First-principles data

According to DFT-r2SCAN, α-B2O3 (P3121) has a cell volume V (Z = 3) of 136.7 Å³ and a volume per atom of 9.113 Å³.
At the DFT-r2SCAN level, LaYB4 (P6/mmm) shows a cell volume V (Z = 1) of 78.06 Å³ and a volume per atom of 13.01 Å³.
According to DFT-r2SCAN, Ba2Ga2Al2Se5S3 (P1) has a cell volume V of 393.0 Å³ and a number of formula units Z of 1.
According to DFT (LDA), SrCsSb (P63/mmc) has a cell volume V (6 atoms) of 215.4 Å³.
At the PET-OMat-S (machine-learned potential) level, NiFe2Mn (I4/mmm) shows a cell volume V of 90.60 Å³, a number of formula units Z of 2 and a volume per atom of 11.33 Å³.
At the PET-OMat-S (machine-learned potential) level, Ru3TiO8 (Immm) shows a cell volume V of 258.1 Å³ and a number of atoms in the cell of 24.
According to PET-MAD-S 1.6 (machine-learned potential), CaZn2SiGe (Cmcm) has a cell volume V of 370.5 Å³ and a number of formula units Z of 4.
At the DFT-r2SCAN level, Au3CsO2 (P-3m1) shows a cell volume V of 156.6 Å³ and a number of formula units Z of 1.
At the DFT-r2SCAN level, In2CuKS4 (I-4m2) shows a cell volume V (16 atoms) of 380.6 Å³ and a volume per atom of 23.79 Å³.
According to r2SCAN+rVV10, CaBaAs (I4/mmm) has a cell volume V of 384.6 Å³ and a number of atoms in the cell of 12.
According to DFT-r2SCAN, Pd16N (Im-3m) has a cell volume V of 495.7 Å³ and a number of atoms in the cell of 34.
At the DFT-PBEsol level, Ti4ZrN5 (Immm) shows a cell volume V of 196.8 Å³ and a number of formula units Z of 2.